orthorhombic lanthanum gallium oxide (La3GaO6) (space group Cmc2_1) | DD-r²SCANH with spin-orbit coupling | DD-r2SCANH minimum direct gap minus fundamental gap 0.13 eV
rhombohedral barium tantalum oxide (Ba3Ta2O8) (space group R-3m) | DD-r²SCANH with spin-orbit coupling | DD-r2SCANH minimum direct gap minus fundamental gap 0.04 eV
tetragonal cadmium zinc telluride (CdZn3Te4) (space group I-42m) | DD-r²SCANH with spin-orbit coupling | DD-r2SCANH minimum direct gap minus fundamental gap 0.00 eV
tetragonal Na2ZnSnS4 | DD-r²SCANH with spin-orbit coupling | DD-r2SCANH minimum direct gap minus fundamental gap 0.00 eV
triclinic RbSbF5 (space group P1) | DD-r²SCANH with spin-orbit coupling | DD-r2SCANH minimum direct gap minus fundamental gap 0.72 eV
tetragonal rubidium thallium indium oxide (Rb2TlInO4) (space group I-4) | DD-r²SCANH with spin-orbit coupling | DD-r2SCANH minimum direct gap minus fundamental gap 0.00 eV
monoclinic cadmium phosphide (CdP4) (space group P2_1/c) | DD-r²SCANH with spin-orbit coupling | DD-r2SCANH minimum direct gap minus fundamental gap 0.19 eV
tetragonal Cd2TeS (space group I-42d) | DD-r²SCANH with spin-orbit coupling | DD-r2SCANH minimum direct gap minus fundamental gap 0.00 eV
KCuSe (space group P63/mmc) | DD-r²SCANH with spin-orbit coupling | DD-r2SCANH minimum direct gap minus fundamental gap 0.00 eV
rhombohedral AlB4P4N (space group R3m) | DD-r²SCANH | DD-r2SCANH minimum direct gap minus fundamental gap 0.93 eV